DFT results

Ti6Ni3AgAl2 [I4mm] / r2SCAN+rVV10 (remark: doubtful: the cells may be in different spin or electronic states, so their differences needn't come from the stated change) / E_mix (ref. Ti₃Ni₂Al and Ti₃Ag₂Al, both P4/mmm) 47.48 meV/atom